Mg₂Sb in I4/mmm by r2SCAN meta-GGA -> energy above hull 75 meV/atom, cohesive energy 2.35 eV/atom, states at Fermi level 0.20 per eV per atom, unenhanced Sommerfeld coefficient 1.41 mJ/(mol K²), density 4.03 g/cm³, formation energy with spin-orbit coupling -0.356 eV/atom
BNi₆Zn₂ in Fm-3m by r2SCAN meta-GGA -> energy above hull 34 meV/atom, cohesive energy 4.31 eV/atom, states at Fermi level 0.84 per eV per atom, unenhanced Sommerfeld coefficient 17.91 mJ/(mol K²), density 8.55 g/cm³